{"formula": "film of Y₂C(101̄4) on monoclinic HfZrO₄(001) [ferroelectric hafnia (100)]", "xc": "r²SCAN+rVV10", "minimum distance across the interface d_min [Å]": 2.23, "dipole potential step across the interface [eV]": -1.22}
{"formula": "film of SiC₂N₄(111) on GaS(0001)", "xc": "r²SCAN+rVV10", "minimum distance across the interface d_min [Å]": 2.32}
{"formula": "film of PaAs(100) on InSe(0001) (P6₃/mmc)", "xc": "r²SCAN+rVV10", "minimum distance across the interface d_min [Å]": 2.93, "dipole potential step across the interface [eV]": -1.32}
{"formula": "film of fcc Co(110) on PbSe(110)", "xc": "r²SCAN+rVV10", "minimum distance across the interface d_min [Å]": 2.42}
{"formula": "film of Nb₂O₅(100) on Al₆Ge₅(101̄1)", "xc": "r²SCAN+rVV10", "minimum distance across the interface d_min [Å]": 1.78}
{"formula": "film of NiGe(101) on SnSe(100) (Pnma)", "xc": "r²SCAN+rVV10", "minimum distance across the interface d_min [Å]": 2.45, "dipole potential step across the interface [eV]": 0.64}
{"formula": "film of Co₂FeAl(111) on CaF₂(111)", "xc": "r²SCAN+rVV10", "minimum distance across the interface d_min [Å]": 1.91, "dipole potential step across the interface [eV]": 1.83}
{"formula": "film of HgCdTe₂(001) [zincblende (100)] on Ca₂Si(100)", "xc": "r²SCAN+rVV10", "minimum distance across the interface d_min [Å]": 2.46}
{"formula": "film of TlBiS₂(101̄4) on ZnGa₂O₄(100)", "xc": "r²SCAN+rVV10", "minimum distance across the interface d_min [Å]": 2.20}
{"formula": "film of Nb₄AlC₃(0001) on hexagonal MoS₂(0001)", "xc": "r²SCAN+rVV10", "minimum distance across the interface d_min [Å]": 2.55, "dipole potential step across the interface [eV]": -0.265}
{"formula": "film of Mo₂N(001) on NiO(100)", "xc": "r²SCAN+rVV10", "minimum distance across the interface d_min [Å]": 2.05, "dipole potential step across the interface [eV]": 0.902}
{"formula": "film of trigonal SiO₂(101̄0) on ZnPdF₆(011̄2)", "xc": "r²SCAN+rVV10", "minimum distance across the interface d_min [Å]": 1.60}